First-principles data

crystal & symmetry & case & theory & remark & result & observed \\
\hline
SnCoCl$_{6}$ & No. 148 & - & r2SCAN meta-GGA & - & calculated density 3.557 g/cm3; ⟨d$_{NN}$⟩ 2.442 angstrom; cell length a 6.159 angstrom; c-axis lattice parameter 16.64 angstrom; Cl-site bond length averaged over the 2 nearest neighbours 2.453 angstrom & - \\
orthorhombic BrIORb$_4$ & Cmcm & - & HSE06 hybrid DFT & - & calculated smallest direct gap 1.87 eV; calculated band gap in the presence of spin-orbit coupling 1.87 eV; calculated direct band gap with SOC 1.87 eV & - \\
α-Li$_{3}$BO$_{3}$ & - & Co substituting for Li (Co$_\text{Li}$), Wyckoff position 4e (0.01, 0.23, 0.48), at the chemical potential limit most favorable to the defect & r2SCAN with HSE06 band edges & - & midgap formation energy 1.78 eV & - \\
TiP2O7 & Pa-3 & - & r2SCAN + SOC & - & SOC-induced valence-band spin splitting 0.00 meV; valence-band spin-splitting strength α$_{v}$ 0.00 eV Å; spin splitting of the conduction band 0.00 meV; conduction-band spin-splitting coefficient α 0.00 eV Å & - \\
HZO(10-2) (P2$_{1}$)/tungsten mononitride (0001) (P-6m2) & - & - & r2SCAN+rVV10 & this method missed its lab check & out-of-plane static dielectric constant of the film 20.8 & - \\
Cu$_{5}$PtPd$_{6}$ & No. 10 & - & r2SCAN meta-GGA & - & resistivity–mean free path product along the worst axis 18.4 ×10⁻¹⁶ Ω m² & - \\
La3Cu2Al3 & Cmcm & - & r2SCAN meta-GGA & - & single-crystal elastic constant C11 100 GPa; single-crystal elastic constant C12 28.8 GPa; single-crystal elastic constant C13 23.5 GPa; single-crystal elastic constant C22 95.6 GPa; single-crystal elastic constant C23 28.0 GPa; single-crystal elastic constant C33 80.1 GPa & - \\
a-Nb–Ti–O (25.6 at.% Nb, 3.5 at.% Ti and 70.9 at.% O) & - & - & r2SCAN with HSE06's shift & a learned potential made the glass & calculated Tauc bandgap E$_{g}$ 4.107 eV & - \\
Nb$_{8}$La$_{3}$O$_{24}$ & No. 12 & - & r2SCAN meta-GGA & - & electronic DOS at the Fermi energy 0.081 per eV per atom & - \\
SnCu$_{2}$Cl$_{6}$ & No. 148 & - & rVV10 & - & bulk modulus 21 GPa & - \\
C$_{4}$H$_{4}$GaI$_{3}$N$_{2}$ & No. 2 & -0.8% isotropic strain within the (001) plane & r2SCAN+D3(BJ) & doubtful & direction-averaged hole mass m$_{h}$ (harmonic mean) 2.281 m_0 & - \\
elpasolite HoNaCs$_{2}$Cl$_{6}$ & - & holes & HSE06 hybrid DFT & - & (PF/τ)_max (300 K) 28 ×10¹⁰ W/(m K² s); (PF/τ)_max (600 K) 44 ×10¹⁰ W/(m K² s); (PF/τ)_max (900 K) 52 ×10¹⁰ W/(m K² s) & - \\
Rh$_{6}$CaGeAs$_{3}$ & No. 187 & - & r2SCAN meta-GGA & - & position of the reflectivity dip 600 nm; reflectance at the dip 51 % & - \\
Am$_{3}$O$_{4}$Br & No. 63 & - & r2SCAN meta-GGA & - & electron effective mass m$_{n}$* (density of states) 3.7 m_0; effective DOS N$_{c}$ (T = 300 K) 1.8e+20 cm⁻³; gap to the next-higher conduction band in the same spin channel 0.00 eV; separation between E$_{c}$↑ and E$_{c}$↓ 1.69 eV; hole effective mass 12 m_0; effective hole mass for density of states calculations 12 m_0 & - \\
Er$_{2}$EuS$_{4}$ & No. 62 & - & r2SCAN meta-GGA & - & shear modulus G 37.2 GPa; modulus of elasticity in tension 93.9 GPa; Poisson's ratio 0.26; calculated density 6.20 g/cm3; incompressibility K 64.7 GPa; universal anisotropy index A^U 0.24 & density = 6.1 g/cm³ (CaFe2O4 type, directly measured density) \\
Mg2TiTaN4 & P2/m & - & r2SCAN meta-GGA & - & density of states within about 0.2 eV of the Fermi energy 0.245 states/eV per atom & - \\
CsKCl$_{2}$O$_{8}$ & No. 166 & mobile electrons & r2SCAN + SOC & - & S at carrier concentration 1e+18 cm⁻³ and T = 900 K -564 μV/K; S at carrier concentration 1e+19 cm⁻³ and T = 900 K -367 μV/K; S at carrier concentration 1e+20 cm⁻³ and T = 900 K -180 μV/K & - \\
Y4GeBi2Se & P2/m & - & r2SCAN+rVV10 & - & ε$_{1}$ at 633 nm 6.0; absorptive part ε$_{2}$ of the complex permittivity for 633 nm light 11 & - \\
Li$_{2}$RbCsGeO$_{4}$ & No. 2 & - & r2SCAN meta-GGA & - & calculated band gap 4.5 eV & - \\
RbAc(HF2)2F2 & C2/c & - & r2SCAN meta-GGA & - & minimum hydrogen–fluorine bond distance d$_{min}$ 1.11 angstrom; minimum actinium–fluorine bond distance d$_{min}$ 2.52 angstrom; minimum rubidium–fluorine bond distance d$_{min}$ 2.73 angstrom & - \\
HfGeO$_{4}$ & No. 88 & N substituting for O (N$_\text{O}$) & r2SCAN with HSE06 band edges & further charges may be stable & unpaired electron count at charge +3 0.00; unpaired electron count at charge +2 1; unpaired electron count at charge 0 1; unpaired electron count at charge -1 0.00 & - \\
ScPS2 & Cm & - & r2SCAN meta-GGA & - & heat of formation -1.3 eV/atom & - \\
Pb$_{6}$S$_{2}$Te$_{3}$Se & No. 38 & - & DFT (PBEsol) & - & heat of formation -0.4 eV/atom & - \\
Ir$_{2}$Y$_{3}$Mg & No. 123 & (1 1 0) facet, t$_{film}$ = 9.8 Å & DFT (PBEsol) & - & E$_{surf}$ 1.2 J/m^2 & - \\
cuspidine-type Ga$_{2}$La$_{4}$O$_{9}$ & - & - & HSE06 hybrid DFT & - & heat of formation -3.1 eV/atom & - \\
HfAu$_{3}$Te$_{4}$ & No. 215 & - & r2SCAN+rVV10 & - & electronic DOS at the Fermi energy 0.44 per eV per atom & - \\
Fe$_{2}$Pb$_{2}$OS$_{2}$F$_{2}$ & No. 139 & - & DFT (PBEsol) & - & frequency of the lowest Γ-point optical mode (negative values denote imaginary frequencies) 40.66 cm^-1 & - \\
C$_{24}$H$_{16}$Cu$_{2}$FeI$_{4}$N$_{8}$ & No. 2 & - & r2SCAN+rVV10 & - & single-crystal elastic constant C44 11.9 GPa; single-crystal elastic constant C55 6.9 GPa; single-crystal elastic constant C66 4.8 GPa; single-crystal elastic constant C14 7.7 GPa; single-crystal elastic constant C15 -1.9 GPa; single-crystal elastic constant C16 -2.8 GPa & - \\
CrSe$_{2}$ & No. 160 & - & r2SCAN+rVV10 & - & magnetization M 0.0 μ_B/atom & - \\
Pd$_{3}$Mg & No. 59 & - & r2SCAN meta-GGA & - & resistivity–mean free path product along the worst axis 28.9 ×10⁻¹⁶ Ω m² & - \\
film of copper(111) (Fm-3m) on magnesium telluride (10-10) (P6$_{3}$mc) & - & - & r2SCAN+rVV10 with HSE06 band edges & this method failed a lab check: a barrier's change between two metals on one substrate & n-type barrier height 1.48 eV; p-type barrier height 1.64 eV & - \\
Nb & P-1 & - & r2SCAN meta-GGA & - & resistivity–mean free path product along the worst axis 19.4 ×10⁻¹⁶ Ω m² & - \\